DFT results

When CaPdGa2 (space group Cmcm) is calculated with r²SCAN, the permittivity at 633 nm (ε1) is -4.9 and the permittivity at 633 nm (ε2) is 15.

We ran r²SCAN on trigonal Th2CH2 (space group P-3m1) and found that its permittivity at 633 nm (ε1) is -1.3 and its permittivity at 633 nm (ε2) is 9.9.

When orthorhombic Pd4La3Sb4 (space group Immm) is calculated with r²SCAN, the permittivity at 633 nm (ε1) is 3.2 and the permittivity at 633 nm (ε2) is 15.

When orthorhombic In4PdMg (space group Cmcm) is calculated with r²SCAN, the permittivity at 633 nm (ε1) is -23 and the permittivity at 633 nm (ε2) is 30.

When SrHfZr2N4 (space group R3m) is calculated with r²SCAN, the permittivity at 633 nm (ε1) is -5.0 and the permittivity at 633 nm (ε2) is 2.5.

When SrZrNbIr2 (space group I-4m2) is calculated with r²SCAN, the permittivity at 633 nm (ε1) is 4.7 and the permittivity at 633 nm (ε2) is 13.

When hexagonal Ni2BiTe2 (space group P63/mmc) is calculated with r²SCAN+rVV10, the permittivity at 633 nm (ε1) is -4.3 and the permittivity at 633 nm (ε2) is 20.

When BaPdGe2 (space group Cmcm) is calculated with r²SCAN, the permittivity at 633 nm (ε1) is -1.8 and the permittivity at 633 nm (ε2) is 12.

When orthorhombic Ga2ZnSrGe (space group Imm2) is calculated with r²SCAN, the permittivity at 633 nm (ε1) is 7.2 and the permittivity at 633 nm (ε2) is 25.

We ran r²SCAN on monoclinic PtLa2Si2 (space group C2/m) and found that its permittivity at 633 nm (ε1) is 4.3 and its permittivity at 633 nm (ε2) is 18.

We ran r²SCAN on rhombohedral GaY8As3Se4 (space group R-3m) and found that its permittivity at 633 nm (ε1) is 3.2 and its permittivity at 633 nm (ε2) is 4.8.

When LaYW2C3 (space group Cm) is calculated with r²SCAN, the permittivity at 633 nm (ε1) is -1.3 and the permittivity at 633 nm (ε2) is 14.

When orthorhombic AlGa2AuSr (space group Imm2) is calculated with r²SCAN, the permittivity at 633 nm (ε1) is -6.8 and the permittivity at 633 nm (ε2) is 23.

When tetragonal Ag6BaSi2 (space group P4/mmm) is calculated with r²SCAN, the permittivity at 633 nm (ε1) is -4.1 and the permittivity at 633 nm (ε2) is 15.

We ran r²SCAN+rVV10 on LaAgSb2 (space group P4/nmm) and found that its permittivity at 633 nm (ε1) is 7.1 and its permittivity at 633 nm (ε2) is 14.

We ran r²SCAN on orthorhombic Zn5RhLa2 (space group Cmcm) and found that its permittivity at 633 nm (ε1) is -9.5 and its permittivity at 633 nm (ε2) is 17.

When Hf2TiAgC (space group P4/mmm) is calculated with r²SCAN, the permittivity at 633 nm (ε1) is 8.3 and the permittivity at 633 nm (ε2) is 17.

We ran r²SCAN on orthorhombic PtZrMg (space group Pnma) and found that its permittivity at 633 nm (ε1) is -5.0 and its permittivity at 633 nm (ε2) is 20.

When tetragonal Bi5GaBa2 (space group I4mm) is calculated with r²SCAN+rVV10, the permittivity at 633 nm (ε1) is -2.4 and the permittivity at 633 nm (ε2) is 21.

We ran r²SCAN on tetragonal Rh12TaSc3 (space group P4/mmm) and found that its permittivity at 633 nm (ε1) is -14 and its permittivity at 633 nm (ε2) is 24.

We ran r²SCAN on orthorhombic RuMn3Nb4 (space group Pmmm) and found that its permittivity at 633 nm (ε1) is 20 and its permittivity at 633 nm (ε2) is 43.

When orthorhombic Sn2PtMg (space group Cmcm) is calculated with r²SCAN, the permittivity at 633 nm (ε1) is -4.1 and the permittivity at 633 nm (ε2) is 27.

When ErCo3Si2 (space group Imma) is calculated with r²SCAN, the permittivity at 633 nm (ε1) is -0.53 and the permittivity at 633 nm (ε2) is 18.

When hexagonal AlNbB4 (space group P6/mmm) is calculated with r²SCAN, the permittivity at 633 nm (ε1) is 6.1 and the permittivity at 633 nm (ε2) is 25.

We ran r²SCAN on orthorhombic ZnRu2Ca2 (space group Immm) and found that its permittivity at 633 nm (ε1) is 2.8 and its permittivity at 633 nm (ε2) is 19.

When tetragonal Sn3PSe2 (space group I4/mmm) is calculated with r²SCAN+rVV10, the permittivity at 633 nm (ε1) is 11 and the permittivity at 633 nm (ε2) is 44.

We ran r²SCAN on Zr6AgIn5 (space group Cmmm) and found that its permittivity at 633 nm (ε1) is 2.0 and its permittivity at 633 nm (ε2) is 15.

When hexagonal Al2NiNb6 (space group P-62m) is calculated with r²SCAN, the permittivity at 633 nm (ε1) is 1.1 and the permittivity at 633 nm (ε2) is 30.

We ran r²SCAN on cubic SnPd12La4 (space group Im-3m) and found that its permittivity at 633 nm (ε1) is 9.3 and its permittivity at 633 nm (ε2) is 16.

We ran r²SCAN on hexagonal PtNi3LaB (space group P6/mmm) and found that its permittivity at 633 nm (ε1) is 4.1 and its permittivity at 633 nm (ε2) is 28.

When tetragonal Al2Ga2Ba (space group P4/nmm) is calculated with r²SCAN, the permittivity at 633 nm (ε1) is 7.4 and the permittivity at 633 nm (ε2) is 28.

When monoclinic AgS2 (space group P2/c) is calculated with r²SCAN, the permittivity at 633 nm (ε1) is -1.7 and the permittivity at 633 nm (ε2) is 3.3.